Computed values

Task: estimate the HSE06 hybrid DFT result for an interstitial silver atom in O0.6667Hf0.3333 glass (remark: this method missed its lab check; a learned potential made the glass; often inside a band).
Answer: standard deviation over sites of the vertical level above valence band (charge +1 to +2) 0.09 eV

Task: estimate the HSE06 hybrid DFT result for interstitial Cu in amorphous ZrO2 (remark: this method missed its lab check; a learned potential made the glass; only 3 of 6 sites gave a value; often inside a band).
Answer: standard deviation over sites of the vertical level above valence band (charge +2 to +3) 0.21 eV

Task: estimate the HSE06 hybrid DFT result for interstitial Cu in amorphous LaAlO3 (remark: this method missed its lab check; a learned potential made the glass).
Answer: standard deviation over sites of the vertical level above valence band (charge +3 to +2) 0.08 eV, standard deviation over sites of the vertical level above valence band (charge +2 to +1) 0.46 eV, standard deviation over sites of the vertical level above valence band (charge +1 to +2) 0.15 eV, standard deviation over sites of the vertical level above valence band (charge 0 to +1) 0.29 eV, standard deviation over sites of the vertical level above valence band (charge 0 to -1) 0.20 eV and standard deviation over sites of the vertical level above valence band (charge -1 to 0) 0.60 eV

Q: What does HSE06 hybrid DFT give for Yb on Al's site in amorphous AlN (remark: this method missed its lab check in oxides; a learned potential made the glass)?
A: The standard deviation over sites of the vertical level above valence band (charge -1 to 0) is 0.25 eV.

Task: estimate the HSE06 hybrid DFT result for H on O's site in amorphous HfAl2O5 (remark: this method missed its lab check; a learned potential made the glass; only 2 of 6 sites gave a value).
Answer: standard deviation over sites of the vertical level above valence band (charge -1 to 0) 0.54 eV

Q: What does HSE06 hybrid DFT give for Ce on Al's site in amorphous Al2O3 (remark: this method missed its lab check; a learned potential made the glass)?
A: The standard deviation over sites of the vertical level above valence band (charge +1 to 0) is 0.46 eV and the standard deviation over sites of the vertical level above valence band (charge 0 to +1) is 0.54 eV.

Q: What does HSE06 hybrid DFT give for an indium-on-gallium antisite in O0.5714In0.1429Ga0.1429Zn0.1429 glass (remark: this method missed its lab check; a learned potential made the glass; only 2 of 6 sites gave a value)?
A: The standard deviation over sites of the vertical level above valence band (charge -2 to -1) is 0.04 eV.

Task: estimate the HSE06 hybrid DFT result for an interstitial platinum atom in O0.6667Si0.3333 glass (remark: this method missed its lab check; a learned potential made the glass; HSE06 spreads holes too much in silica; often inside a band).
Answer: standard deviation over sites of the vertical level above valence band (charge +1 to +2) 0.20 eV and standard deviation over sites of the vertical level above valence band (charge 0 to -1) 0.55 eV

Q: What does HSE06 hybrid DFT give for Ni on Si's site in amorphous Hf2Si2O5N2 (remark: this method missed its lab check in oxides; a learned potential made the glass)?
A: The standard deviation over sites of the vertical level above valence band (charge -1 to -2) is 0.18 eV, the standard deviation over sites of the vertical level above valence band (charge -2 to -1) is 0.33 eV and the standard deviation over sites of the vertical level above valence band (charge -3 to -2) is 0.56 eV.

Task: estimate the HSE06 hybrid DFT result for an interstitial carbon atom in O0.5714Al0.2857Mg0.1429 glass (remark: this method missed its lab check; a learned potential made the glass).
Answer: standard deviation over sites of the vertical level above valence band (charge +3 to +2) 0.42 eV, standard deviation over sites of the vertical level above valence band (charge +1 to +2) 0.81 eV, standard deviation over sites of the vertical level above valence band (charge +1 to 0) 0.25 eV, standard deviation over sites of the vertical level above valence band (charge 0 to +1) 0.49 eV, standard deviation over sites of the vertical level above valence band (charge -1 to 0) 0.20 eV and standard deviation over sites of the vertical level above valence band (charge -2 to -1) 0.97 eV

Q: What does HSE06 hybrid DFT give for interstitial Cu in amorphous Ta2O5 (remark: this method missed its lab check; a learned potential made the glass; only 2 of 6 sites gave a value)?
A: The standard deviation over sites of the vertical level above valence band (charge -1 to 0) is 0.21 eV.

Task: estimate the HSE06 hybrid DFT result for a fluorine atom occupying an oxygen site in Si0.4N0.4O0.2 glass (remark: this method missed its lab check in oxides; a learned potential made the glass).
Answer: standard deviation over sites of the vertical level above valence band (charge 0 to +1) 0.48 eV

Q: What does HSE06 hybrid DFT give for an ytterbium atom occupying an yttrium site in O0.6Y0.4 glass (remark: this method missed its lab check; a learned potential made the glass)?
A: The standard deviation over sites of the vertical level above valence band (charge -1 to 0) is 0.17 eV.

Q: What does HSE06 hybrid DFT give for an interstitial silver atom in Si–N glass (42.9 at.% Si and 57.1 at.% N) (remark: this method missed its lab check in oxides; a learned potential made the glass)?
A: The standard deviation over sites of the vertical level above valence band (charge 0 to +1) is 0.65 eV and the standard deviation over sites of the vertical level above valence band (charge 0 to -1) is 0.42 eV.